Simulation summary

Task: estimate the r2SCAN+rVV10 result for NbPdTe4 (Cm).
Answer: volumetric mass density 7.453 g/cm3, average nearest-neighbor distance 2.705 angstrom, cell length a 13.99 angstrom, lattice constant b 3.813 angstrom, c-axis length 6.501 angstrom and conventional unit cell angle β 114.3 deg

Q: What does r2SCAN give for AlIrO4 (Cmmm)?
A: The g(EF) is 0.033 per eV per atom.

Task: estimate the G0W0@r2SCAN, with spin-orbit coupling where it matters, at 300 K result for NaScS2 (R-3m).
Answer: conduction-band density of states mass from G₀W₀ 1.86 m0

Q: What does r2SCAN give for Ca3SeO6 (R-3)?
A: The average on-site IFC (Ca) is 158 N/m, the average on-site IFC (Se) is 621 N/m and the average on-site IFC (O) is 205 N/m.

Q: What does r2SCAN+rVV10 with HSE06 band edges give for Nb3Si2 (100) deposited on BaWO4 (112) (remark: this method failed a lab check: a barrier's change between two metals on one substrate)?
A: The electron barrier height is 1.36 eV and the hole barrier height is 4.85 eV.

Task: estimate the r2SCAN+rVV10 result for I4/mcm Zr2Ni(110) on C2/c ZnSiO3(100) (remark: this method failed a lab check: work of separation).
Answer: interface separation energy 3.21 J/m²

Q: What does HSE06 give for LuAuF6 (R-3) (with the lattice vectors of YAuF6) (remark: doubtful)?
A: The calculated bandgap energy is 0.00 eV.

Task: estimate the r2SCAN result for a thin film exposing the (100) face of FeIrB (about 8 Å thick, orientation given in the ordered crystal's axes, with cobalt in place of the outermost iron).
Answer: near-Fermi-level density of states (DOS, window half-width ≈ 0.2 eV) 0.514 states/eV per atom, spin polarization ratio near the Fermi energy -36.10 % and maximum spin magnetic moment on a single atom 3.069 Bohr magnetons

Task: estimate the vdW-DF-cx result for YPd (Cmcm).
Answer: calculated bandgap energy 0.00 eV

Task: estimate the r2SCAN result for La2ScRh4Si3 (P-4m2).
Answer: V/N 18.3 Å³ per atom

Q: What does r2SCAN+rVV10 give for CdSnSbP (Cc)?
A: The energy separation between the two highest valence bands is 0.11 eV.

Task: estimate the r2SCAN result for ZrPd8In2 (C2/m).
Answer: ΔEf -0.58 eV/atom

Task: estimate the r2SCAN result for Ca3Ta3WN8 (R-3m).
Answer: imaginary dielectric function ε2 (interband only) at 0.5 eV 19, imaginary dielectric function ε2 (interband only) at 0.75 eV 7.2, imaginary dielectric function ε2 (interband only) at 1 eV 2.6, imaginary dielectric function ε2 (interband only) at 1.25 eV 1.3, imaginary dielectric function ε2 (interband only) at 1.5 eV 1.5 and imaginary dielectric function ε2 (interband only) at 2 eV 1.7

Q: What does r2SCAN with HSE06 band edges give for CuIr/a-SiO2 (remark: a learned potential made the glass; doubtful)?
A: The hole barrier height is 5.006 eV.

Task: estimate the r2SCAN result for Co2PdSe4 (C2/m).
Answer: lightness in the CIE L*a*b* color space 77, a* coordinate in CIELAB color space 1, CIELAB b* 5 and chroma (C*ab) 5

Task: estimate the HSE06 + spin-orbit coupling result for bismuth diselenide (C2/m).
Answer: undoped conductivity σ divided by scattering time τ at 600 K 0.00036 ×10¹⁸ per Ω m s and undoped conductivity σ divided by scattering time τ at 900 K 0.020 ×10¹⁸ per Ω m s